Computed values

Formula	Space group	Functional	Result
wurtzite ZnS	P6<sub>3</sub>mc	RPBE+U	volume of the unit cell 80.65 Å³; number of atoms in the cell 4; volume per atom 20.16 Å³
YZrCu<sub>2</sub>Sn<sub>2</sub>	P-6m2	PET-MAD-S 1.6 (machine-learned potential)	volume of the unit cell 122.5 Å³; number of atoms in the cell 6
TiMoTe3F	P3m1	r2SCAN+rVV10	volume of the unit cell (Z = 1) 134.8 Å³
Ba3Mn2O8	R-3m	PET-OMat-S (machine-learned potential)	volume of the unit cell (hexagonal axes, Z = 3) 633.8 Å³